Simulation summary

When In₂SnSe₄ in P-3m1 (temperature: 600, bands: hse06, carriers: holes, doping: 19) is calculated with perturbation theory (r²SCAN), the ε_inf specified in the AMSET settings is 8.9.

When SnGe₂Te₃ in P3m1 (temperature: 900, bands: hse06, carriers: electrons, doping: 19) is calculated with perturbation theory (r²SCAN), the ε_inf specified in the AMSET settings is 39.0.

When Ag2BeSiTe4 in I-4 is calculated with perturbation theory (r²SCAN), the ε_inf specified in the AMSET settings is 9.0.

When CuAu₃Ga₂Al₂Te₈ in P2 is calculated with perturbation theory (r²SCAN), the ε_inf specified in the AMSET settings is 9.5.

We ran perturbation theory (r²SCAN) on BaSe₂ in I4/mcm (temperature: 600, bands: hse06, carriers: electrons, doping: 19) and found that its ε_inf specified in the AMSET settings is 5.9.

We ran perturbation theory (r²SCAN) on Mg₂GeSiN₄ in Pmn2₁ and found that its ε_inf specified in the AMSET settings is 4.4.

We ran perturbation theory (r²SCAN) on Ga2O3 in Ia-3 (temperature: 300, bands: hse06, carriers: electrons, doping: 19) and found that its ε_inf specified in the AMSET settings is 3.9.

When MgHg3As16 in P1 (temperature: 600, bands: hse06, carriers: electrons, doping: 19) is calculated with perturbation theory (r²SCAN), the ε_inf specified in the AMSET settings is 14.3.

When Cu₂BeSiS₄ in I-42m is calculated with perturbation theory (r²SCAN), the ε_inf specified in the AMSET settings is 6.6.

When Ba3GaN3 in P21/c (temperature: 900, bands: hse06, carriers: electrons, doping: 19) is calculated with perturbation theory (r²SCAN), the ε_inf specified in the AMSET settings is 7.3.